trigonal VOSe (#156) was studied in r²SCAN+rVV10, where its CIELAB lightness L* equals 69, its CIELAB a* equals -4, its b* value equals 3 and its chroma C* equals 5.
tetragonal Pd7InSn2 (#139) was studied in r2SCAN, where its CIELAB lightness L* equals 83, its CIELAB a* equals 0.00, its b* value equals 5 and its chroma C* equals 5.
rhombohedral NaSn2As2 (#166) was studied in r²SCAN+rVV10, where its CIELAB lightness L* equals 71, its CIELAB a* equals -2, its b* value equals 0.00 and its chroma C* equals 2.
Within r2SCAN, orthorhombic AcCdSi (#74) is found to have a CIELAB lightness L* of 77, a CIELAB a* of -3, a b* value of 7 and a chroma C* of 8.
Within r2SCAN, Hf3Zr2Rh2 (C2/m) is found to have a CIELAB lightness L* of 78, a CIELAB a* of -1, a b* value of 3 and a chroma C* of 3.
Within r2SCAN, orthorhombic CuAu (#74) is found to have a CIELAB lightness L* of 84, a CIELAB a* of 1, a b* value of 11 and a chroma C* of 11.
monoclinic Pd8SnBi2 (#12) was studied in r2SCAN, where its CIELAB lightness L* equals 81, its CIELAB a* equals 0.00, its b* value equals 4 and its chroma C* equals 4.
Within r2SCAN, YZr2Ti2 (P4/mbm) is found to have a CIELAB lightness L* of 81, a CIELAB a* of -1, a b* value of 1 and a chroma C* of 1.